Simulation summary

Calculations on YCuSnS₃ in P2₁/m with r2SCAN meta-GGA yield a large-polaron binding energy for holes of 47 meV and a Fröhlich binding energy for electrons of 50 meV.
Calculations on wurtzite ZnSe in P6₃mc with r2SCAN meta-GGA yield a large-polaron binding energy for holes of 28 meV and a Fröhlich binding energy for electrons of 12 meV.